DFT results

- Al-N glass (50 at.% N, balance Al), Alᵢ defect: HSE06 (remark: this method failed its lab check in oxides; a learned potential made the glass; the carrier often lies away from the defect) standard deviation of the thermodynamic transition level ε(+3/+1) with respect to the VBM, over sites 0.67 eV
- amorphous Ga2O3, interstitial Ag: HSE06 (remark: this method failed its lab check; a learned potential made the glass) standard deviation of the thermodynamic transition level ε(+2/+1) with respect to the VBM, over sites 0.35 eV